{"compound": "C5H4O2", "space_group": "Pna21", "method": "r2SCAN+rVV10", "electron effective mass along b [m0]": 1.6, "electron m* (∥ a) [m0]": 2.3, "effective electron mass in the c direction [m0]": 9.1}
{"compound": "PbVO5P", "space_group": "P-1", "method": "r2SCAN+U", "conduction-band effective mass 17° off the bc-plane normal [m0]": 4.0, "electron effective mass me* at 14° to [011] [m0]": 9.0, "electron effective mass me* at 12° to [01−1] [m0]": 37}
{"compound": "BaLaNiRuO6", "space_group": "I-4", "method": "r2SCAN+U", "in-plane (ab) electron effective mass [m0]": 7.1, "effective electron mass in the c direction [m0]": 6.3}
{"compound": "SiH2SeS", "space_group": "P1", "method": "r2SCAN+rVV10", "electron m* (∥ a) [m0]": 0.25, "electron effective mass along b [m0]": 0.33, "effective electron mass along c* [m0]": 45}
{"compound": "Li2BaHfCl8", "space_group": "C2/m", "method": "r2SCAN+rVV10", "effective electron mass in the c direction [m0]": 1.9, "electron effective mass along b [m0]": 2.4, "effective electron mass along a* [m0]": 14}
{"compound": "C6H13FO5", "space_group": "P21", "method": "r2SCAN+rVV10", "electron effective mass along b [m0]": 1.9, "me* at 11° from a [m0]": 2.8, "effective electron mass at 11° to the ab-plane normal [m0]": 18}
{"compound": "Np2PbRb3O9", "space_group": "P-3m1", "method": "r2SCAN", "in-plane (ab) electron effective mass [m0]": 7.8}
{"compound": "Y2Ba2O5", "space_group": "C2/m", "method": "r2SCAN", "me* at 6° from a [m0]": 0.58, "electron effective mass along b [m0]": 0.76, "effective electron mass at 6° to the ab-plane normal [m0]": 0.97}
{"compound": "AlInCaS4", "space_group": "Cmcm", "method": "r2SCAN", "effective electron mass in the c direction [m0]": 0.19, "electron effective mass along b [m0]": 0.45, "electron m* (∥ a) [m0]": 0.52}
{"compound": "Mn2Tl3GeCl9", "space_group": "P-3m1", "method": "r2SCAN+U+rVV10", "in-plane (ab) electron effective mass [m0]": 0.47, "effective electron mass in the c direction [m0]": 0.50}
{"compound": "Ti3CaO7", "space_group": "Pnma", "method": "r2SCAN", "effective electron mass in the c direction [m0]": 0.92, "electron effective mass along b [m0]": 1.1}
{"compound": "TbNdTl2S4", "space_group": "P2/m", "method": "r2SCAN+rVV10", "electron m* (∥ a) [m0]": 0.52, "electron effective mass along b [m0]": 0.88, "effective electron mass along c* [m0]": 6.0}
{"compound": "Rb3Cs5F8", "space_group": "R-3m", "method": "r2SCAN", "in-plane (ab) electron effective mass [m0]": 0.44, "effective electron mass in the c direction [m0]": 0.45}
{"compound": "RuK2RbO4", "space_group": "I-4", "method": "r2SCAN", "in-plane (ab) electron effective mass [m0]": 4.3}
{"compound": "Ni2O7S", "space_group": "Pmn21", "method": "r2SCAN+U", "effective electron mass in the c direction [m0]": 3.8, "electron m* (∥ a) [m0]": 4.5, "electron effective mass along b [m0]": 27}
{"compound": "C22H16CoN14S2", "space_group": "P-1", "method": "r2SCAN+rVV10", "electron m* (∥ a) [m0]": 10, "electron effective mass me* at 12° to [1−1−1] [m0]": 41}
{"compound": "Hg4GeS6", "space_group": "Cc", "method": "r2SCAN+rVV10", "electron effective mass me* at 3° to [10−1] [m0]": 0.10, "electron effective mass me* at 3° to [101] [m0]": 0.13, "electron effective mass along b [m0]": 0.14}
{"compound": "PaK5O5", "space_group": "C2/m", "method": "r2SCAN", "electron effective mass along b [m0]": 0.70, "electron effective mass along a direction 8° from [001] [m0]": 0.88, "conduction-band effective mass 8° off the bc-plane normal [m0]": 1.1}
{"compound": "BePbSi2O6", "space_group": "C2/c", "method": "r2SCAN", "electron effective mass along a direction 21° from [001] [m0]": 0.87, "electron effective mass me* at 10° to [101] [m0]": 1.7, "electron effective mass along b [m0]": 1.8}
{"compound": "C14H12F2MgO6", "space_group": "P21/c", "method": "r2SCAN+rVV10", "electron effective mass along b [m0]": 5.4, "electron effective mass along a direction 22° from [001] [m0]": 8.1, "electron effective mass me* at 6° to [101] [m0]": 17}
{"compound": "ZrCdK2Se4", "space_group": "P2/m", "method": "r2SCAN+rVV10", "electron effective mass along b [m0]": 0.25, "conduction-band effective mass along the [101] axis [m0]": 1.1, "electron effective mass me* at 6° to [10−1] [m0]": 17}
{"compound": "NaSr2InBr6", "space_group": "R3", "method": "r2SCAN+rVV10", "in-plane (ab) electron effective mass [m0]": 0.93, "effective electron mass in the c direction [m0]": 1.2}
{"compound": "post-perovskite Fe2O3", "space_group": "Cmcm", "method": "r2SCAN+U", "electron m* (∥ a) [m0]": 0.82, "electron effective mass along b [m0]": 6.0, "effective electron mass in the c direction [m0]": 6.9}
{"compound": "UCu2Ba2S5", "space_group": "C2/m", "method": "r2SCAN", "electron effective mass along b [m0]": 3.0, "effective electron mass at 17° to the ab-plane normal [m0]": 9.0, "me* at 17° from a [m0]": 28}
{"compound": "In3Tl2CsBr6", "space_group": "C2/m", "method": "r2SCAN+rVV10", "electron effective mass along b [m0]": 0.35, "electron effective mass me* at 24° to [101] [m0]": 0.38, "electron effective mass me* at 14° to [10−1] [m0]": 0.47}
{"compound": "Nd2SiO4Se", "space_group": "Pbcm", "method": "r2SCAN", "electron m* (∥ a) [m0]": 0.89, "effective electron mass in the c direction [m0]": 1.4, "electron effective mass along b [m0]": 2.6}
{"compound": "GeSiO4", "space_group": "P3121", "method": "r2SCAN", "in-plane (ab) electron effective mass [m0]": 0.50, "effective electron mass in the c direction [m0]": 0.48}
{"compound": "FeK4P2S8", "space_group": "P-1", "method": "r2SCAN+rVV10", "conduction-band effective mass 25° off the bc-plane normal [m0]": 1.8, "electron effective mass me* at 7° to [101] [m0]": 5.0, "electron effective mass m* along a direction tilted 2° from the reciprocal axis b* [m0]": 20}
{"compound": "SrCeTcN4", "space_group": "P21/m", "method": "r2SCAN", "electron effective mass along a direction 2° from [001] [m0]": 1.2, "electron effective mass along b [m0]": 2.1, "conduction-band effective mass 2° off the bc-plane normal [m0]": 5.2}
{"compound": "NiCs4P2S8", "space_group": "P-1", "method": "r2SCAN+rVV10", "electron effective mass me* at 3° to [10−1] [m0]": 1.7, "electron effective mass me* at 21° to [101] [m0]": 23}
{"compound": "C19H16N2O2S", "space_group": "P-1", "method": "r2SCAN+rVV10", "electron effective mass me* at 19° to [110] [m0]": 22}
{"compound": "Cm2SiO4(CO3)", "space_group": "P-1", "method": "r2SCAN", "conduction-band effective mass 16° off the bc-plane normal [m0]": 43}